Calculated properties

PBEsol predicts that SrGaSiH (P3m1, #156) (+1.2% biaxial strain in the (0001) plane) (remark: doubtful: the gap is so narrow that the bands may be inverted) has a hole effective mass mh* harmonically averaged over directions of 0.555 m_e.